Calculated properties

Zn5La2Si [No. 63]
functional: r²SCAN
cell volume: 646.4 Å³
number of atoms in the cell: 32
volume per atom: 20.20 Å³

Al3In3Sb2As4 [No. 156]
functional: optB88-vdW
cell volume (Z = 1): 341.7 Å³